Computed values

Within r²SCAN, Nb3Tc4Ga2 [I4/mmm] (spin-orbit: if heavy) is found to have a phonon-limited resistivity at room temperature along the most conductive direction (r2SCAN, with any spin-orbit correction) of 12.14 μΩ cm, a resistivity anisotropy ρ_max/ρ_min (r2SCAN, with any spin-orbit correction) of 3.66, an electrical resistivity due to phonon scattering at 77 K in the Ziman approximation, using r2SCAN with any correction for spin-orbit interaction of 1.92 μΩ cm, a phonon-limited TCR at room temperature (r2SCAN, including any SOC correction) of 0.376 % per K, an electron mean free time in the Drude model at room temperature of 19.7 fs and an intraband plasma energy at the r2SCAN level of 3.94 eV.